[r²SCAN+U] Ni2CoFe3(PO4)6 (R3): energy above hull = 79 meV/atom, states at Fermi level = 0.40 per eV per atom, unenhanced Sommerfeld coefficient = 34.2 mJ/(mol K²), density = 3.55 g/cm³